First-principles data

We ran r2SCAN meta-GGA on Ta2GeSi3 [Cm] and found that its DOS within ~0.2 eV of EF is 0.259 states/eV per atom, its orientationally averaged unscreened plasma frequency is 5.734 eV and its product of resistivity and electron mean free path, averaged over directions is 13.27 10⁻¹⁶ Ω m².
When In2MgBa2Se6 [C2/m] is calculated with r2SCAN+rVV10, the density is 5.30 g cm⁻³ and the cohesive energy Ec is 3.95 eV atom⁻¹.
When H2InF5 [P1] is calculated with rVV10, the volume per atom is 12.1 Å³/atom.
When GaSrNaF6 [P312] is calculated with r2SCAN meta-GGA, the wavenumber of the lowest-lying optical phonon at the Brillouin zone centre (negative if imaginary) is 48.54 cm⁻¹.